Computed values

[r2SCAN] Ba3Al2Sn2 (Immm): field gradient Vzz (Al) = -1.46 ×10²¹ V/m², field gradient's asymmetry (Al) = 0.10, quadrupole coupling size (Al) = 5.19 MHz, highest NQR line (Al) = 1.55 MHz, field gradient Vzz (Sn) = -6.14 ×10²¹ V/m², field gradient's asymmetry (Sn) = 0.87
[r2SCAN] TiCr₂B₄ (No. 71): field gradient Vzz (Ti) = -1.33 ×10²¹ V/m², field gradient's asymmetry (Ti) = 0.46, quadrupole coupling size (Ti) = 7.92 MHz, highest NQR line (Ti) = 1.66 MHz, field gradient Vzz (Cr) = -2.26 ×10²¹ V/m², field gradient's asymmetry (Cr) = 0.45
[r2SCAN] La2AuSn8 (P4/mmm): field gradient Vzz (La) = 3.97 ×10²¹ V/m², field gradient's asymmetry (La) = 0.00, quadrupole coupling size (La) = 19.8 MHz, highest NQR line (La) = 4.23 MHz
[r2SCAN+rVV10] C10H17NO5S (P-1): field gradient Vzz (N) = -10.7 ×10²¹ V/m², field gradient's asymmetry (N) = 0.39, quadrupole coupling size (N) = 5.28 MHz, highest NQR line (N) = 4.47 MHz, field gradient Vzz (S) = 6.36 ×10²¹ V/m², field gradient's asymmetry (S) = 0.82
[r2SCAN+U] CsCoRhF6 (Imma): field gradient Vzz (Cs) = 0.94 ×10²¹ V/m², field gradient's asymmetry (Cs) = 0.32, quadrupole coupling size (Cs) = 0.078 MHz, highest NQR line (Cs) = 0.017 MHz, field gradient Vzz (Co) = 9.67 ×10²¹ V/m², field gradient's asymmetry (Co) = 0.20
[r2SCAN] La₂Te₄O₁₁ (No. 15): field gradient Vzz (La) = -6.04 ×10²¹ V/m², field gradient's asymmetry (La) = 0.70, quadrupole coupling size (La) = 30.1 MHz, highest NQR line (La) = 6.11 MHz
[r2SCAN+rVV10] ThHSI (No. 160): field gradient Vzz (Th) = 26.2 ×10²¹ V/m², field gradient's asymmetry (Th) = 0.00, quadrupole coupling size (Th) = 1970 MHz, highest NQR line (Th) = 591 MHz, field gradient Vzz (H) = -0.46 ×10²¹ V/m², field gradient's asymmetry (H) = 0.00
[r2SCAN] CsK₂BO₃ (No. 59): field gradient Vzz (Cs) = -14.8 ×10²¹ V/m², field gradient's asymmetry (Cs) = 0.33, quadrupole coupling size (Cs) = 1.23 MHz, highest NQR line (Cs) = 0.261 MHz, field gradient Vzz (K) = -2.06 ×10²¹ V/m², field gradient's asymmetry (K) = 0.66
[r2SCAN] Y₂CoZn (No. 123): field gradient Vzz (Y) = 0.26 ×10²¹ V/m², field gradient's asymmetry (Y) = 0.00, field gradient Vzz (Co) = 0.43 ×10²¹ V/m², field gradient's asymmetry (Co) = 0.00, quadrupole coupling size (Co) = 4.33 MHz, highest NQR line (Co) = 0.927 MHz
[r2SCAN+U] Cs₃Fe₂F₉ (No. 194): field gradient Vzz (Fe) = 2.32 ×10²¹ V/m², field gradient's asymmetry (Fe) = 0.00
[r2SCAN] BiInTeO₆ (No. 163): field gradient Vzz (Bi) = -5.16 ×10²¹ V/m², field gradient's asymmetry (Bi) = 0.00, quadrupole coupling size (Bi) = 52.6 MHz, highest NQR line (Bi) = 8.77 MHz, field gradient Vzz (In) = 8.32 ×10²¹ V/m², field gradient's asymmetry (In) = 0.00
[r2SCAN] CePrN₂ (No. 166): field gradient Vzz (N) = 0.19 ×10²¹ V/m², field gradient's asymmetry (N) = 0.00, quadrupole coupling size (N) = 0.094 MHz, highest NQR line (N) = 0.070 MHz
[r2SCAN] Mg3Au4Zn2 (C2/m): field gradient Vzz (Zn) = 2.48 ×10²¹ V/m², field gradient's asymmetry (Zn) = 0.22, quadrupole coupling size (Zn) = 7.31 MHz, highest NQR line (Zn) = 2.17 MHz
[r2SCAN+rVV10] Ba2SnAs2 (P4/mbm): field gradient Vzz (As) = -23.5 ×10²¹ V/m², field gradient's asymmetry (As) = 0.80, quadrupole coupling size (As) = 176 MHz, highest NQR line (As) = 97.2 MHz
[r2SCAN] SrMg2MnSe4 (Cmcm): field gradient Vzz (Sr) = -2.40 ×10²¹ V/m², field gradient's asymmetry (Sr) = 0.66, quadrupole coupling size (Sr) = 17.7 MHz, highest NQR line (Sr) = 2.84 MHz, field gradient Vzz (Mg) = 0.60 ×10²¹ V/m², field gradient's asymmetry (Mg) = 0.30
[r2SCAN] Ca3Zn4Sn2 (C2/m): field gradient Vzz (Sn) = 4.04 ×10²¹ V/m², field gradient's asymmetry (Sn) = 0.25